Task: estimate the DFT (r2SCAN) result for Ta2CrMn8Al (Cm).
Answer: DOS at E_F with SOC 0.59 per eV per atom and atomization energy per atom with SOC 4.00 eV per atom

Task: estimate the r2SCAN+rVV10 result for orthorhombic CsCuZrTeSe₂ (Cmcm).
Answer: DOS at E_F with SOC 0.03 per eV per atom